Computed values

When Mn2Pt3 (space group I4/mmm, no. 139) is calculated with DFT (r2SCAN) (remark: not the ground state), the unit cell volume (Z = 2) is 150.7 Å³ and the volume per atom is 15.07 Å³. We ran DFT-PBE on Li2NbO6Ta (space group R-3, no. 148) and found that its conventional cell volume (hexagonal axes, 30 atoms) is 325.6 Å³. When Ag5Cu (space group P-3m1, no. 164) is calculated with r2SCAN+SOC, the cell volume is 98.25 Å³ and the number of formula units Z is 1. When S3Se5Zr4 (space group Cm, no. 8) is calculated with GFN1-xTB (tight binding), the volume of the conventional unit cell is 548.3 Å³, the number of formula units Z is 2 and the volume per atom is 22.85 Å³. When HfS4Sn (space group P-3m1, no. 164) is calculated with PBE+D3(BJ), the unit cell volume (Z = 1) is 132.8 Å³. We ran PET-MAD-S 1.6 (machine-learned potential) on HfN3NbV (space group I4mm, no. 107) and found that its unit cell volume (Z = 2) is 127.3 Å³. We ran hybrid DFT (HSE06) on Cs3SO4Cl (space group P-43m) and found that its unit-cell volume (9 atoms) is 257.5 Å³ and its volume per atom is 28.61 Å³. When AuInZr (space group P-62m, no. 189) is calculated with r2SCAN+rVV10, the volume of the conventional unit cell (9 atoms) is 183.7 Å³ and the volume per atom is 20.41 Å³. When Co4FeIr7 (space group P2/m, no. 10) is calculated with HSEsol, the volume of the unit cell is 157.4 Å³ and the number of formula units Z is 1. When Ni4Rh2Zn (space group C2/m, no. 12) is calculated with DFT (r2SCAN), the volume of the unit cell is 167.2 Å³ and the number of formula units Z is 2. When Nb2O12Sr6Zn (space group C2/m, no. 12) is calculated with DFT (r2SCAN), the volume of the conventional unit cell (42 atoms) is 605.2 Å³. We ran MS0 on CoNiRu2Y8 (space group P422, no. 89) and found that its cell volume V (12 atoms) is 290.1 Å³. When Ca2GaO6V (space group Fm-3m, no. 225) is calculated with PBE+U, the unit cell volume is 451.2 Å³ and the number of atoms in the cell is 40. We ran r2SCAN+rVV10 on BiO7PbTc (space group P-3, no. 147) and found that its conventional cell volume is 333.4 Å³ and its number of atoms in the cell is 20. When AlCoNi (space group F-43m, no. 216) is calculated with LAK (remark: doubtful), the cell volume V (Z = 4) is 172.2 Å³. When GaGeZr4 (space group P4/mcc, no. 124) is calculated with DFT (r2SCAN), the unit cell volume (12 atoms) is 242.3 Å³ and the volume per atom is 20.19 Å³. We ran DFT-PBE on BGa5N3P3 (space group Cm, no. 8) and found that its volume of the unit cell (24 atoms) is 358.3 Å³. When Na2S3Sn (space group C2/m, no. 12) is calculated with DFT (r2SCAN), the volume of the conventional unit cell is 509.3 Å³, the number of atoms in the cell is 24 and the volume per atom is 21.22 Å³. We ran r2SCAN+D3(BJ) on Cl3CoLi (space group Cmc21, no. 36) and found that its volume of the unit cell is 420.4 Å³ and its number of atoms in the cell is 20. We ran DFT (r2SCAN) on delta-AuSn (space group P63/mmc, no. 194) and found that its volume of the conventional unit cell is 92.00 Å³ and its number of atoms in the cell is 4. When cubic scandium mononitride is calculated with SCAN, the unit cell volume (8 atoms) is 90.74 Å³ and the volume per atom is 11.34 Å³. We ran r2SCAN+rVV10 on TlAc3Se2 (space group Immm) and found that its unit cell volume (Z = 2) is 408.8 Å³ and its volume per atom is 34.07 Å³. When Hg4CBr4 (space group I4/mmm) is calculated with DFT (r2SCAN), the conventional cell volume (18 atoms) is 410.2 Å³. We ran DFT-PBEsol on AgMgSr2 (space group Amm2, no. 38) and found that its cell volume is 270.9 Å³ and its number of formula units Z is 2. When Ca4O11Ti4 (space group P1, no. 1) is calculated with r2SCAN+U, the cell volume V (19 atoms) is 226.3 Å³ and the volume per atom is 11.91 Å³. When OsReTaTi (space group R-3m, no. 166) is calculated with DFT (r2SCAN), the conventional cell volume (hexagonal axes, Z = 6) is 370.6 Å³. When cubic PbTiO3 (space group Pm-3m) is calculated with SevenNet-l3i5 (machine-learned potential), the conventional cell volume (Z = 1) is 62.62 Å³. When SnGeO4 (space group Cm) is calculated with LAK, the unit cell volume is 302.2 Å³ and the number of atoms in the cell is 24. When La2MgO4 (space group Cmce, no. 64) is calculated with DFT (r2SCAN), the unit cell volume is 384.7 Å³ and the number of atoms in the cell is 28. We ran MACE-MPA-0 (machine-learned potential) on Al6LaMn (space group P4/mmm, no. 123) and found that its unit cell volume (Z = 1) is 155.5 Å³ and its volume per atom is 19.44 Å³. We ran PET-MAD-S 1.6 (machine-learned potential) on AlAsNb6 (space group Pm-3, no. 200) and found that its cell volume (8 atoms) is 138.0 Å³. We ran SevenNet-l3i5 (machine-learned potential) on cupric hexafluorosilicate (CuSiF6) (space group P-1, no. 2) and found that its unit-cell volume (Z = 1) is 91.29 Å³.